{"compound": "orthorhombic SrYRh6B4", "space_group": "Pmmm, no. 47", "method": "r2SCAN meta-GGA", "plasma frequency [eV]": 3.43, "rms Fermi velocity [×10⁵ m/s]": 4.27, "resistivity times mean free path [×10⁻¹⁶ Ω m²]": 19.8, "lowest plasma frequency [eV]": 2.86, "highest plasma frequency [eV]": 4.20, "resistivity times mean free path along best axis [×10⁻¹⁶ Ω m²]": 13.7}
{"compound": "rhombohedral Ni2ZrSnO6", "space_group": "R3, no. 146", "system": "temp. 600 K", "method": "r2SCAN+U", "frequency below which heat is carried in 100 nm grains (50%) [cm-1]": 90, "frequency below which heat is carried in 100 nm grains (90%) [cm-1]": 221}
{"compound": "monoclinic ordered MoSe1.8Te0.2", "space_group": "Cm, no. 8", "system": "sheet, 1-layer slab", "method": "MS-PBEl", "remark": "doubtful", "surface electron affinity [eV]": 3.89}
{"compound": "half-Heusler MgPdSb", "space_group": "F-43m, no. 216", "method": "PBEsol with spin–orbit coupling", "highest phonon energy [meV]": 29}
{"compound": "tetragonal TiCd", "space_group": "P4/nmm, no. 129", "method": "r2SCAN meta-GGA", "mean Bader charge (Ti) [e]": 0.43, "mean Bader charge (Cd) [e]": -0.40}
{"compound": "wurtzite BeSe", "space_group": "P63mc, no. 186", "system": "copper interstitial (Cu(i)), under the most favorable growth conditions for the defect", "method": "r2SCAN with HSE06 band edges", "formation energy with Fermi level at valence band top (charge +1) [eV]": 0.75, "formation energy with Fermi level at valence band top (charge 0) [eV]": 3.78, "formation energy with Fermi level at valence band top (charge -1) [eV]": 7.01}
{"compound": "triclinic C7H13N3", "space_group": "P-1, no. 2", "method": "r2SCAN+rVV10", "energy above hull [meV/atom]": 132, "cohesive energy [eV/atom]": 4.41, "density [g/cm³]": 1.33}
{"compound": "orthorhombic GdAlO3", "system": "(010) surface plane, outermost layer a half-occupied layer of GdO, subsurface O, from the bulk band edges", "method": "r2SCAN meta-GGA", "surface electron affinity [eV]": -0.39}
{"compound": "orthorhombic GaGeBr", "space_group": "Cmcm, no. 63", "method": "r2SCAN+rVV10", "hole mass (along a) [m_e]": 0.057, "hole mass (along c) [m_e]": 2.2, "hole mass (along b) [m_e]": 2.6}
{"compound": "monoclinic Sc6SbSe5", "space_group": "C2/m, no. 12", "method": "r2SCAN meta-GGA", "interband ε2 (0.5 eV)": 51, "interband ε2 (0.75 eV)": 13, "interband ε2 (1 eV)": 6.1, "interband ε2 (1.25 eV)": 4.2, "interband ε2 (1.5 eV)": 3.6, "interband ε2 (2 eV)": 2.6}
{"compound": "Y6TeSe5", "space_group": "C2/m", "method": "r2SCAN+rVV10", "shear modulus [GPa]": 34.9, "Young's modulus [GPa]": 91.4, "Poisson ratio": 0.31, "density [g/cm³]": 5.95, "hydrostatic bulk modulus [GPa]": 80.5, "universal anisotropy index": 4.2}
{"compound": "hexagonal CaF2", "space_group": "P-62m, no. 189", "method": "r2SCAN meta-GGA", "hole mass (in the ab plane) [m_e]": 8.2, "hole mass (along c) [m_e]": 6.2}
{"compound": "tetragonal Nb5ZnB2", "space_group": "I4/mcm, no. 140", "method": "r2SCAN meta-GGA", "permittivity at 633 nm (ε1)": 2.4, "permittivity at 633 nm (ε2)": 24}
{"compound": "hexagonal Be3Al2Si6O18", "space_group": "P6/mcc, no. 192", "method": "r2SCAN meta-GGA", "mean electron mass [m_e]": 0.54}
{"compound": "orthorhombic BaCaBi2O4I2", "space_group": "Amm2, no. 38", "method": "MACE-MPA-0 (machine-learned potential)", "highest zone-centre vibration of the computed cell [cm⁻¹]": 521.0, "energy of mixing from CaBiO2I and BaBiO2I in the Cmcm structure [meV/atom]": 14.83}
{"compound": "trigonal Ba3YPt2O9", "space_group": "P-3m1, no. 164", "method": "r2SCAN meta-GGA", "nearest neighbours (Pt–O) [Å]": 1.96, "nearest neighbours (Y–O) [Å]": 2.20, "nearest neighbours (Ba–O) [Å]": 2.86}